Within r²SCAN, CdCrO4 (Cmcm) is found to have a static dielectric constant ε0 in the Fröhlich polaron model of 8.1.